Computed values

We ran r2SCAN on LaYIrGa in Amm2 and found that its EFG V$_{zz}$ (Y) is -4.40 ×10²¹ V/m² and its EFG asymmetry (Y) is 0.56.